DFT results

r2SCAN+rVV10 predicts that Cs2BiInBr6 (P2_1/c) has a volume per atom of 39 A^3/atom.
PET-MAD-S 1.6 (machine-learned potential) gives BeZnSi2P4 (C2) a volume per atom of 18 A^3/atom.
r2SCAN gives Co2AlGe (Fm-3m) a volume per atom of 12 A^3/atom.
r2SCAN predicts that Pt3Cu8 (C2/m) has a volume per atom of 13 A^3/atom.
optPBE-vdW gives Ca2LaPt2PdPb3 (Amm2) a volume per atom of 25 A^3/atom.
optB86b-vdW gives AgTe2 (P-3m1) a volume per atom of 26 A^3/atom.
HSEsol predicts that CaCu2SiO4 (I-42m) has a volume per atom of 12 A^3/atom.
r2SCAN predicts that Zr2Ni4GaSb (P-3m1) has a volume per atom of 15 A^3/atom.
r2SCAN predicts that Ca2Co3Ir2B4 (Fmmm) has a volume per atom of 12 A^3/atom.
r2SCAN+rVV10 predicts that TlCe2S6 (Immm) has a volume per atom of 25 A^3/atom.
r2SCAN+rVV10 predicts that RhNb2O7 (P2_1/c) has a volume per atom of 11 A^3/atom.
r2SCAN gives Th5Pb3 (P6_3/mcm) a volume per atom of 32 A^3/atom.
r2SCAN+D3(BJ) gives AlPTeSe3 (P1) a volume per atom of 28 A^3/atom.
r2SCAN predicts that MoRuRhPt (Pmmm) has a volume per atom of 14 A^3/atom.
PET-OMat-S (machine-learned potential) predicts that Na2SiSeO6 (R3) (+1.5% biaxial strain in the (11-20) plane) has a volume per atom of 11 A^3/atom.
r2SCAN predicts that Ba2LaAg (P4mm) has a volume per atom of 43 A^3/atom.